Simulation summary

r²SCAN+rVV10 gives Pm-3m PrMg(110) on Fm-3m NaI(110) a shortest nearest-neighbor distance across the interface of 3.33 angstrom and an interface dipole of 0.80 eV.